{"formula": "BaAuGa2Ge", "sg": "#119", "xc": "DFT (r2SCAN)", "E_above_hull [meV per atom]": 75, "E_coh per atom [eV atom⁻¹]": 3.51, "Fermi-level density of states [per eV per atom]": 0.34, "band-structure Sommerfeld coefficient γ_band [mJ/(mol K²)]": 4.00, "D_calc [g/cm^3]": 7.95, "formation enthalpy with spin-orbit coupling [eV atom⁻¹]": -0.513}
{"formula": "Sr2Cu(OH)6", "sg": "#14", "xc": "DFT (r2SCAN)", "molar heat capacity at constant volume at 50 K [J/(mol K)]": 40, "molar heat capacity at constant volume at 100 K [J/(mol K)]": 104, "molar heat capacity at constant volume at 200 K [J/(mol K)]": 182, "molar heat capacity at constant volume at 298 K [J/(mol K)]": 225, "molar heat capacity at constant volume at 600 K [J/(mol K)]": 286, "molar heat capacity at constant volume at 1000 K [J/(mol K)]": 316}
{"formula": "BaLuHO2", "sg": "P3221", "xc": "a learned potential, harmonic, at constant volume, without any electrons' part, on a structure that the potential relaxed and DFT didn't", "harmonic heat capacity at 298 K by a learned potential [J/(mol K)]": 94.5}
{"formula": "HfPd12In3", "sg": "#123", "xc": "DFT (r2SCAN)", "E_above_hull [meV per atom]": 17, "E_coh per atom [eV atom⁻¹]": 4.52, "Fermi-level density of states [per eV per atom]": 0.56, "band-structure Sommerfeld coefficient γ_band [mJ/(mol K²)]": 21.3, "D_calc [g/cm^3]": 11.71, "formation enthalpy with spin-orbit coupling [eV atom⁻¹]": -0.592}